First-principles data

r2SCAN predicts that Ag1 Al1 O4 Si1 (space group I-4) has a vibrational Helmholtz energy A_vib at 50 K of 84 meV atom⁻¹, a vibrational Helmholtz energy A_vib at 100 K of 82 meV atom⁻¹, a vibrational Helmholtz energy A_vib at 200 K of 72 meV atom⁻¹, a vibrational Helmholtz energy A_vib at 298 K of 55 meV atom⁻¹, a vibrational Helmholtz energy A_vib at 600 K of -28 meV atom⁻¹ and a vibrational Helmholtz energy A_vib at 1000 K of -191 meV atom⁻¹.

r2SCAN+rVV10 gives Ge1 K3 Se3 (space group C2/m) a vibrational Helmholtz energy A_vib at 50 K of 22 meV atom⁻¹, a vibrational Helmholtz energy A_vib at 100 K of 15 meV atom⁻¹, a vibrational Helmholtz energy A_vib at 200 K of -11 meV atom⁻¹, a vibrational Helmholtz energy A_vib at 298 K of -49 meV atom⁻¹, a vibrational Helmholtz energy A_vib at 600 K of -210 meV atom⁻¹ and a vibrational Helmholtz energy A_vib at 1000 K of -483 meV atom⁻¹.